{"compound": "Ti4C", "space_group": "P21/m, No. 11", "method": "r²SCAN", "ρ [g/cm^3]": 4.51, "energy above the convex hull of competing phases [meV per atom]": 80, "cohesive energy per atom [eV per atom]": 5.64, "DOS at the Fermi level [per eV per atom]": 0.83}
{"compound": "Ru4Ni5", "space_group": "I4/m", "method": "PBEsol", "ρ [g/cm^3]": 10.74, "mean nearest-neighbour (NN) spacing [Å]": 2.468, "lattice parameter a [Å]": 9.078, "lattice parameter c [Å]": 2.619, "average distance from the Ru site to its 13 nearest neighbors [Å]": 2.642}
{"compound": "Sc2MoGe2", "space_group": "P4/mbm", "method": "r²SCAN", "ρ [g/cm^3]": 6.11, "energy above the convex hull of competing phases [meV per atom]": 62, "cohesive energy per atom [eV per atom]": 4.95, "DOS at the Fermi level [per eV per atom]": 0.35}
{"compound": "ZrP2Se6", "space_group": "R3", "method": "r²SCAN+rVV10", "ρ [g/cm^3]": 4.26, "energy above the convex hull of competing phases [meV per atom]": -2, "cohesive energy per atom [eV per atom]": 3.85}
{"compound": "AlHTe", "space_group": "P21/c, No. 14", "method": "r²SCAN+rVV10", "ρ [g/cm^3]": 4.14, "energy above the convex hull of competing phases [meV per atom]": 26, "cohesive energy per atom [eV per atom]": 3.16}
{"compound": "Zn3Ni2Th", "space_group": "P6/mmm, No. 191", "method": "r²SCAN", "ρ [g/cm^3]": 9.61, "energy above the convex hull of competing phases [meV per atom]": -16, "cohesive energy per atom [eV per atom]": 3.67, "DOS at the Fermi level [per eV per atom]": 0.72}
{"compound": "GaIn3N4", "space_group": "Pmn21, No. 31", "method": "r²SCAN+rVV10", "ρ [g/cm^3]": 6.82, "energy above the convex hull of competing phases [meV per atom]": 14, "cohesive energy per atom [eV per atom]": 4.05}
{"compound": "amorphous hafnium niobium aluminum oxide (Hf0.59Nb0.23Al0.18O2.025)", "method": "r²SCAN+rVV10", "remark": "a learned potential made the glass", "mass density [g/cm^3]": 7.49}
{"compound": "W-Mo-Ta glass (33 at.% Mo and 8 at.% Ta, balance W)", "method": "r²SCAN", "remark": "a learned potential made the glass", "mass density [g/cm^3]": 15.526, "⟨CN⟩": 12.82, "avg. bond length [Å]": 2.900, "per-atom formation energy [eV per atom]": 0.370}
{"compound": "Mg2Li4SiSe2", "space_group": "P-3m1, No. 164", "method": "r²SCAN", "ρ [g/cm^3]": 2.50, "energy above the convex hull of competing phases [meV per atom]": 43, "cohesive energy per atom [eV per atom]": 3.14}
{"compound": "Al2Sc2MgBaSi2O12", "space_group": "C2, No. 5", "method": "r²SCAN", "ρ [g/cm^3]": 3.66, "cohesive energy per atom [eV per atom]": 6.50}
{"compound": "VWN3", "space_group": "C2/c", "method": "r²SCAN", "ρ [g/cm^3]": 9.04, "energy above the convex hull of competing phases [meV per atom]": 155, "cohesive energy per atom [eV per atom]": 6.07, "DOS at the Fermi level [per eV per atom]": 0.33}
{"compound": "W13Ti3", "space_group": "R-3m, No. 166", "method": "r²SCAN", "ρ [g/cm^3]": 16.65, "energy above the convex hull of competing phases [meV per atom]": 6, "cohesive energy per atom [eV per atom]": 7.43, "DOS at the Fermi level [per eV per atom]": 0.47}
{"compound": "Pd7S2", "space_group": "P-4m2", "system": "no spin", "method": "r²SCAN", "ρ [g/cm^3]": 9.08, "cohesive energy per atom [eV per atom]": 3.98, "DOS at the Fermi level [per eV per atom]": 0.901}
{"compound": "BeCd3Te4", "space_group": "P-43m, No. 215", "method": "r²SCAN+rVV10", "ρ [g/cm^3]": 5.69, "energy above the convex hull of competing phases [meV per atom]": 29, "cohesive energy per atom [eV per atom]": 2.69}
{"compound": "In31AgTe16Se32", "space_group": "Cm, No. 8", "method": "r²SCAN+rVV10", "ρ [g/cm^3]": 5.10, "energy above the convex hull of competing phases [meV per atom]": 37, "cohesive energy per atom [eV per atom]": 3.19, "DOS at the Fermi level [per eV per atom]": 0.00}